First-principles data

At the r2SCAN level, Y3FeAl3Si2 (P-62m) shows a unit cell volume (Z = 1) of 172.0 Å³.
According to HSE06, ordered Ba0.5Sr0.5WO4 (I-4) has a unit cell volume (24 atoms) of 382.7 Å³.
According to PET-OMat-S (machine-learned potential), Au3Ag4 (I4/mmm) has a unit cell volume (14 atoms) of 252.0 Å³.
According to PET-MAD-S 1.6+D3(BJ) (machine-learned potential), Ca2Cs5As3 (I4/mmm) has a unit cell volume (Z = 2) of 767.2 Å³.
At the r2SCAN level, Zn5S3Se2 (Imm2) shows a unit cell volume of 415.2 Å³ and a number of formula units Z of 2.
According to HISS, Pb3Sn2Se4Te (R3m) has a unit cell volume (hexagonal axes, Z = 3) of 887.2 Å³.
At the LDA level, ordered Mg0.2Hg0.2Zn0.6Te (R3m) shows a unit cell volume (hexagonal axes, 30 atoms) of 890.6 Å³ and a volume per atom of 29.69 Å³.
According to r2SCAN, NbCuBa2O6 (Fm-3m) has a unit cell volume (Z = 4) of 524.4 Å³.
At the r2SCAN level, Lu8Ca3SrO16 (Pmn2_1) shows a unit cell volume of 747.6 Å³, a number of formula units Z of 2 and a volume per atom of 13.35 Å³.
According to optB86b-vdW, In2Si2O7 (C2/m) has a unit cell volume (22 atoms) of 268.2 Å³ and a volume per atom of 12.19 Å³.
According to HSE06, TlCdRhI6 (P312) has a unit cell volume of 362.9 Å³ and a number of atoms in the cell of 9.
At the PBEsol level, Ni2KS2 (I4/mmm) shows a unit cell volume (10 atoms) of 171.7 Å³.
According to EAM (force field), AuPd4 (Immm) has a unit cell volume of 151.7 Å³ and a number of formula units Z of 2.
According to GFN1-xTB (tight binding), wurtzite GaAs (P63mc) has a unit cell volume of 96.31 Å³, a number of formula units Z of 2 and a volume per atom of 24.08 Å³.
According to r²SCAN+rVV10, In5NP4 (Imm2) has a unit cell volume of 462.6 Å³ and a number of atoms in the cell of 20.
At the r2SCAN level, Ga2GeSe (I-42d) shows a unit cell volume (16 atoms) of 380.1 Å³ and a volume per atom of 23.75 Å³.
At the PBE level, Ge2Sb2Te5 (GST) (Cm) shows a unit cell volume of 579.1 Å³ and a number of atoms in the cell of 18.
According to rev-vdW-DF2, ordered InTe0.5Se0.5 (Cm) has a unit cell volume of 529.3 Å³ and a number of atoms in the cell of 16.
According to MACE-MPA-0 (machine-learned potential), ordered Si1.5Ge0.5Pb (F222) has a unit cell volume of 536.7 Å³ and a number of atoms in the cell of 24.
At the GFN1-xTB (tight binding) level, h-boron nitride shows a unit cell volume of 36.76 Å³ and a number of formula units Z of 2.
At the r²SCANh level, Ti7HfO16 (P1) shows a unit cell volume of 261.8 Å³ and a number of formula units Z of 1.
At the r2SCAN level, Rh4MgCa (F-43m) shows a unit cell volume of 401.0 Å³, a number of formula units Z of 4 and a volume per atom of 16.71 Å³.
At the BEEF-vdW level, W6NiGa (Pm-3) shows a unit cell volume (Z = 1) of 122.7 Å³.
According to WC, BiBaN3 (Pm-3m) has a unit cell volume of 84.23 Å³, a number of atoms in the cell of 5 and a volume per atom of 16.85 Å³.
At the r2SCAN level, Ti3Cs2Te6 (P-31m) shows a unit cell volume (11 atoms) of 384.8 Å³.
According to PBEsol, FeCrNa6Si2C2O14 (Pm) (remark: not the ground state) has a unit cell volume of 300.3 Å³ and a number of atoms in the cell of 26.
According to r²SCAN+rVV10, ZnK2Te2 (Ibam) has a unit cell volume of 694.4 Å³, a number of atoms in the cell of 20 and a volume per atom of 34.72 Å³.
According to r²SCAN+rVV10, CO2 (carbon dioxide) (R-3c) has a unit cell volume (hexagonal axes) of 968.5 Å³, a number of formula units Z of 24 and a volume per atom of 13.45 Å³.
According to r2SCAN, Er8Os5Cu3 (Pm-3m) has a unit cell volume (16 atoms) of 305.4 Å³.
According to r2SCAN, Pt3CaSi2 (P6/mmm) has a unit cell volume (Z = 1) of 101.9 Å³.
According to PBEsol, Ag2InAu (P4/mmm) has a unit cell volume (Z = 1) of 72.30 Å³.
According to r²SCAN+rVV10, SnMgRb2Te4 (I-42m) has a unit cell volume of 571.7 Å³, a number of atoms in the cell of 16 and a volume per atom of 35.73 Å³.